First-principles data

- L10 NiCu (P4/mmm, tetragonal), 600 K: DFT (r2SCAN) (remark: metallic, and in good metals electrons carry most of the heat; the lattice part leaves out scattering by electrons, so may be too high) κph ∥ a 9.5 W/(m·K), lattice thermal conductivity κl in the b direction 9.5 W/(m·K), LTC along the c-axis 11 W/(m·K)
- Bi4In8Ga4O21 (Cm), wavelength: 633, thickness: 10: DFT (PBEsol) redness (a*) -18, b* (yellowness/blueness) 2, chroma C* 18, solar absorptance αs (flat surface) 59 %, visible light transmittance of a film 10 nm thick 74 %, spectral bandwidth of optical hyperbolicity 0.58 eV
- Zn₂GeTe₄ (I4̄2m, tetragonal): HSE06+SOC equilibrium electron-hole pair density of the undoped crystal at 600 K 7.3e+15 cm⁻³, equilibrium electron-hole pair density of the undoped crystal at 900 K 2.7e+17 cm⁻³
- Ta2Mo (I4/mmm): DFT (r2SCAN) unscreened Drude plasma frequency ħω_p 6.72 eV, smallest principal Drude plasma energy ħω_p 5.21 eV, energy of the lowest plasmon mode 14.47 eV, fraction of incident sunlight absorbed by an opaque specimen 37 %, visible light transmittance of a 10 nm film 21 %, bandwidth of hyperbolic dispersion 0.00 eV
- PbBiS₂Br (P2₁/m, monoclinic): r2SCAN+rVV10 formation energy relative to the convex hull 75 meV per atom, cohesive energy (E_coh) 3.26 eV atom⁻¹, mass per unit volume 6.19 g/cm3, heat of formation with spin-orbit effects included -0.499 eV atom⁻¹
- K₅CuO₂Se (P4/mmm, tetragonal): r2SCAN+rVV10 copper electric field gradient (Vzz) -9.93 ×10²¹ V/m², EFG asymmetry (Cu) 0.00, size of the Cu NMR quadrupolar coupling CQ 52.8 MHz, highest nuclear quadrupole resonance frequency of copper 26.4 MHz, oxygen electric field gradient (Vzz) 5.63 ×10²¹ V/m², EFG asymmetry (O) 0.00
- Ba₄BiAsO (I4mm, tetragonal), 300 K: r2SCAN+rVV10 cubic-to-harmonic force ratio in percent at classical thermal displacements 19, four-phonon scattering as a percentage of all scattering of heat-carrying phonons 18, tunnelling contribution as a percentage of thermal conductivity 16
- ScIrSb (F-43m): DFT (r2SCAN) imaginary part of the interband dielectric function at 3 eV 14, imaginary part of the interband dielectric function at 5 eV 14
- Rb₃K₂AuP₂ (R3̄m, rhombohedral): r2SCAN+SOC r²SCAN energy gap with spin-orbit interaction 1.51 eV
- Sr2ZnO3 (Pnma), +1% biaxial strain in the (100) plane: DFT (PBEsol) static dielectric constant 14.8
- Y₂MgAu₃Zn₄ (P4̄m2, tetragonal): DFT (r2SCAN) mass per unit volume 9.08 g/cm3
- CoPd₆Zn (P4/mmm, tetragonal): r2SCAN+SOC μ_orb of Co (spins ∥ c) 0.076 Bohr magnetons, μ_orb of Co (spins ∥ a) 0.077 Bohr magnetons
- TeSeO₄ (Cc, monoclinic), holes: HSE06+SOC maximum PF/τ at 300 K 18 ×10¹⁰ W/(m K² s), maximum PF/τ at 600 K 29 ×10¹⁰ W/(m K² s), maximum PF/τ at 900 K 37 ×10¹⁰ W/(m K² s)
- CuCrSe2 (R3m), neutral Se vacancy, site 3a at 0 0 0.4, Se-rich: DFT (r2SCAN) E_f (unrelaxed) 3.37 eV, ΔM_net 0.0 Bohr magnetons
- Pt₅SnSi (P4/mmm, tetragonal): DFT (r2SCAN) average volume per atom 15.9 Å³ per atom
- Sc5O4N (I4/m): DFT (r2SCAN) mass per unit volume 4.53 g/cm3, E_hull (compound itself excluded from the hull) 44 meV per atom, density of states at the Fermi energy 0.36 per eV per atom